Calculated properties

Q: What does r²SCAN+rVV10 give for NaMnO₄ (P2₁/c)?
A: The net moment is 0.00 μB/formula unit.

Task: estimate the r²SCAN+rVV10 result for Ta₂ReS₄Se₂ (P3m1) (remark: doubtful: the run may have ended in a false, metastable or unconverged electronic or spin state).
Answer: total magnetic moment per formula unit 0.18 μB